Calculations on demicheleite-(I) (BiSI) with PBE+D3 yield a cell volume (12 atoms) of 358.3 Å³ and a volume per atom of 29.86 Å³.
Calculations on NbW3 in Fm-3m with r²SCAN+rVV10 yield a unit cell volume of 259.0 Å³ and a number of formula units Z of 4.
Calculations on corderoite (Hg₃S₂Cl₂) with AM05 yield a cell volume V of 741.5 Å³ and a number of atoms in the cell of 28.
With SevenNet-0 (machine-learned potential), we obtain for Sn₂InNbO₆ in Amm2 a unit cell volume (Z = 2) of 309.2 Å³.